crystal  symmetry  case  theory  remark  result
rhombohedral Bi₃Se₄  R3̄m, rhombohedral  -  optB86b-vdW  -  DOS within ~0.2 eV of E_F 0.389 states/eV per atom
tetragonal Sr₂CoH₅  I4mm, tetragonal  -  r2SCAN  -  ΔH_f -0.53 eV/atom
WSSe on PtTeS  -  -  HSE06 with r²SCAN's spin-orbit shift  unreliable, as it has next to no gap  calculated E_g(bottom layer) 1.23 eV; calculated E_g(top layer) 1.90 eV
triclinic C₁₄H₁₄N₂O₅  P1̄, triclinic  -  r²SCAN+rVV10  -  number of 2p electrons per carbon atom in filled states 2.6; C 2p-band center vs. VBM (occupied states) -5.53 eV; number of 1s electrons per hydrogen atom in filled states 0.6; H 1s-band center vs. VBM (occupied states) -6.56 eV; number of 2p electrons per oxygen atom in filled states 4.5; O 2p-band center vs. VBM (occupied states) -4.49 eV
monoclinic C₇H₁₇Br₂MnNO₄  P2₁, monoclinic  -  r²SCAN+rVV10  -  energy above hull (E_hull) 119 meV atom⁻¹; cohesive energy of the solid 4.16 eV/atom; ρ 2.11 g/cc
SrS  -  S vacancy diffusion, rock-salt, doubly positive  RPA+ on r²SCAN's orbitals  not checked against measurements  migration energy for a nearest-neighbour jump of 4.27 Å 1.89 eV
monoclinic Sn₂BiSbTe₅(010) slab  Cm, monoclinic  film 12.4 angstroms in thickness  PBEsol  -  surface electron affinity 4.08 eV
tetragonal Ba₂OTe(001) grown on defect chalcopyrite ZnAl₂Se₄(100)  -  -  r²SCAN+rVV10  -  work of interfacial separation 0.21 J m-2; d_min (film–substrate) 3.40 Å; interface dipole (ID) -0.25 eV
Fe5Ni3  Fmmm  -  r2SCAN  -  bulk resistivity times mean free path along the axis where the product is largest 9.82 ×10⁻¹⁶ Ω m²; degree of spin polarization of the current 73 %
Chevrel-phase MgMo3Se4  P-1  -  r2SCAN  -  m_h* at 12° from [011̄] 1.4 m_e; m_h* at 8° from [111] 2.3 m_e; m_h* at 23° from [101̄] 2.8 m_e
Ca2NiPtN  P4/mmm  -  r2SCAN  -  log-log slope of magnetic moment versus volume 0.75; bulk modulus B 88.8 GPa
monoclinic Cd₂NiMnO₄  P2/c, monoclinic  temperature: 300  Boltzmann equation in r²SCAN+U  without scattering by spins  r2SCAN+U direction-averaged lattice thermal conductivity κ_L at room temperature 6.57 W/mK; minimum over directions of the lattice thermal conductivity κ_l at room temperature from Boltzmann transport using r2SCAN with a Hubbard U correction 6.25 W/mK; ratio of maximum to minimum directional lattice thermal conductivity at room temperature from the Boltzmann transport equation with r2SCAN+U 1.11
orthorhombic PrNi₂AlSi₂  Cmmm, orthorhombic  -  r2SCAN  -  electrical resistivity at 300 K 18.8 μΩ cm
rhombohedral InB₄NP₄  R3m, rhombohedral  -  r2SCAN  -  average volume per atom 12.5 A^3/atom
trigonal Sn₄SbTe₇  P3̄m1, trigonal  -  r²SCAN+rVV10, with independent particles  -  thin-film extinction coefficient (k) at λ = 248 nm 2.17; n (film, λ = 248 nm) 1.03
tetragonal SrAgBiF₆  P4₂nm, tetragonal  -  r²SCAN shifted to the HSE06 gap + spin-orbit coupling  -  RI (long-wavelength limit) 1.59; clamped-ion dielectric permittivity ε(∞) 2.53; refractive index at 589 nm 1.62; long-wavelength Δn 0.038; birefringence Δn at 589 nm 0.040; ν_d 35